First-principles data

| Formula | Space group | System | Functional | Theoretical band-gap energy [eV] |
|---|---|---|---|---|
| Mo3N | R-3c, no. 167 | at the lattice parameters of Ti3N | r²SCAN+SOC | 0.00 |